DFT results

| crystal | space group | theory | remark | highest-frequency Γ mode without LO–TO splitting [cm^-1] |
|---|---|---|---|---|
| ZrCuGa5 | P4/mmm | PET-OMat-S (machine-learned potential) | without LO-TO splitting | 224 |